Measured properties

Measurements on Ho3Al2 (Zr3Al2 type, P42/mnm, 20 atoms per cell) yield a conventional cell volume of 503.8 Å³.

Measurements on Al2O3 (corundum, R-3c, hexagonal axes, Z = 6) yield a conventional cell volume of 253.2 Å³.

Measurements on LiBr (fcc, Fm-3m, 8 atoms per cell, 0 K, extrapolated from room temperature to static limit, zero-point motion removed) yield a conventional cell volume of 159.2 Å³.

Measurements on CoTe (NiAs type, P63/mmc, Z = 2) yield a conventional cell volume of 70.04 Å³.